Calculated properties

monoclinic ordered W0.75Mo0.25SO (space group Pm) by r²SCAN+D3(BJ) => minimum distance from W to its nearest neighbors 1.990 Å, largest W–ligand distance in the first coordination shell 2.068 Å